Calculated properties

r2SCAN+rVV10 predicts that P63/mmc LaSeF(10-10) on Pnma LaYO3(001) has a work of separation of 0.934 J m-2, a closest atomic contact across the interface of 2.17 Å and an interface dipole Δ of -0.201 eV.

r2SCAN+rVV10 gives a film of SrMg$_{2}$As$_{2}$(0001) on aluminum antimonide (111)B a work of separation of 1.11 J m-2, a closest atomic contact across the interface of 2.34 Å and an interface dipole Δ of -0.305 eV.

r2SCAN+rVV10 predicts that a film of bismuth trifluoride (100) on GaO$_{2}$H(100) has a work of separation of 0.69 J m-2, a closest atomic contact across the interface of 2.03 Å and an interface dipole Δ of 0.25 eV.

r2SCAN+rVV10 predicts that P63/mmc Mg(0001) on Pm-3n V3Sb(100) has a work of separation of 1.78 J m-2, a closest atomic contact across the interface of 2.61 Å and a Φ(film) − Φ(substrate) of 0.28 eV.

r2SCAN+rVV10 predicts that P42/mnm TaO2(110) on P4mm PbTiO3(100) (remark: this method failed a lab check: work of separation) has a work of separation of 1.94 J m-2.

r2SCAN+rVV10 predicts that I-42d CuGaTe2(110) on P-4m2 InGaAs2(112) [zincblende (110)], fit 2 has a work of separation of 1.20 J m-2, a minimum atom–atom separation across the interface of 2.34 Å and an interface dipole Δ of 0.02 eV.

r2SCAN+rVV10 gives a film of Nb$_{3}$Se$_{4}$(10$\bar{1}$0) on Sr$_{2}$PdO$_{3}$(001) (remark: this method failed a lab check: work of separation) a work of separation of 1.49 J m-2.

r2SCAN+rVV10 predicts that a film of hexagonal cadmium selenide (10$\bar{1}$0) on barium peroxide (110) has a work of separation of 0.483 J m-2, a closest atomic contact across the interface of 2.26 Å and an interface dipole Δ of 1.86 eV.